crystal; space group; case; functional; result
CoPt3; C2/m; -; HSE12s; wavenumber of the lowest-lying optical phonon at the Brillouin zone centre (negative if imaginary) 85.62 cm-1
Ca8Pd5Au; I-4; -; DFT-r2SCAN; "mean atoms-in-molecules (AIM) charge on Ca 1.32 e; mean atoms-in-molecules (AIM) charge on Pd -1.78 e; mean atoms-in-molecules (AIM) charge on Au -1.64 e"
TlFeUSe3; Cmcm; -; r2SCAN+rVV10; V/N 26.2 A^3/atom
NiPdV2O8; P-3m1; T/K = 600; r2SCAN+U; "κ_L 5.1 W/m·K; isotopically pure lattice thermal conductivity 5.1 W/m·K; κ_lat (grain size 100 nm) 4.1 W/m·K; lattice thermal diffusivity 1.7 mm²/s; volumetric specific heat at constant volume 3.03 MJ/(m³ K); anharmonic phonon linewidth as a percentage of phonon frequency (weighted by heat capacity) 3.2"